Formula  Space group  Case  Functional  Result
Mn3Co4Ge  #139  ε_biax = +1.6% in the (100) plane  PET-OMat-S (machine-learned potential)  lowest ω_opt(Γ) (< 0 if imaginary) 152.3 cm^-1
Nb14WAl  #123  -  DFT-r2SCAN  electric field gradient Vzz at W 4.33 ×10²¹ V/m²; W quadrupolar asymmetry parameter ηQ 0.00; electric field gradient Vzz at Al -0.08 ×10²¹ V/m²; Al quadrupolar asymmetry parameter ηQ 0.00; magnitude of the Al quadrupole coupling constant 0.271 MHz; max. NQR freq. (Al) 0.081 MHz